Within r2SCAN, Sc2Co3Zn (P63/mmc) is found to have an E_above_hull of 0.0 meV atom⁻¹, a cohesive energy per atom of 4.26 eV/atom, a density of states at the Fermi level of 0.55 per eV per atom, a band value of the electronic specific heat coefficient of 7.74 mJ/(mol K²) and a volumetric mass density of 6.38 g/cc.